{"formula": "monoclinic CsSbCl4", "sg": "C2/m, no. 12", "xc": "r²SCAN+rVV10", "mean electron mass [m_e]": 1.70}